HSE06 gives NaTaTe2 (space group P63/mmc) a calculated least direct gap of 1.13 eV and a calculated band gap with spin-orbit coupling of 0.58 eV. r2SCAN with HSE06 band edges gives a Li_Sr center in ordered Sr₀.₈Ca₀.₂O (space group I4/m, no. 87) (remark: further charges may be stable) a transition level above valence band (0/-1) of 0.99 eV and a transition level below conduction band (0/-1) of 3.89 eV. EAM (force field) predicts that Ni₃Pt₃Ti₂ (space group Pmmm, no. 47) (uniaxial strain ∥ [010]: -0.5%) has a volume of 13.7 Å³ per atom. r2SCAN + SOC gives conduction electrons in PbSe₃ (space group P2₁/m, no. 11) (remark: The undoped crystal's own electrons and holes change the coefficient by 10 μV/K or more up to 10¹⁸ per cm³ at 300 K, up to 10¹⁹ at 600 K and up to 10²⁰ at 900 K, and the second set's often at heavier doping and lower temperature too. Those values, of which some even have their sign reversed, hang on the gap, and on giving electrons and holes the same relaxation time. r2SCAN usually makes a gap too narrow. HSE06 gives these bands a gap of 0.39 eV) a Seebeck coefficient at 900 K (doping 1e+18 per cm³) of 90 μV/K, a Seebeck coefficient at 900 K (doping 1e+19 per cm³) of 51 μV/K, a Seebeck coefficient at 900 K (doping 1e+20 per cm³) of -159 μV/K and a Seebeck coefficient at 900 K (doping 1e+21 per cm³) of -114 μV/K. r2SCAN+rVV10 gives ordered InAs₀.₂₅P₀.₇₅ (space group Amm2, no. 38) (temp. 300 K) a lattice thermal conductivity of 34 W/(m K), an isotopically pure lattice thermal conductivity of 34 W/(m K), a lattice thermal conductivity in 100 nm grains of 8.7 W/(m K), a lattice thermal diffusivity of 23 mm²/s, an isochoric heat capacity of 1.45 MJ/(m³ K) and a heat capacity weighted anharmonic linewidth percent of frequency of 0.59. r2SCAN+rVV10 shifted to the HSE06 gap gives AsCaMgSbSr (space group Cmc2₁, no. 36) a calculated onset above band gap of 0.58 eV, an onset of direct absorption at 10 per μm of 2.63 eV, a direct absorption at 589 nm of 0.49 per μm and an efficiency of an ideal solar cell 0.5 μm thick by direct absorption of 13.2 %. HSE06 gives Ca₄Se₅Sr₂Te (space group C2, no. 5) a shortest distance from Te to its first shell of neighbours of 3.091 Å and a longest distance from Te to its first shell of neighbours of 3.217 Å. r2SCAN + SOC gives ordered Sr₀.₅Ca₀.₅Te (space group R3̄m, no. 166) a undoped Seebeck coefficient with scattering by density of states (900 K) of -126 μV/K.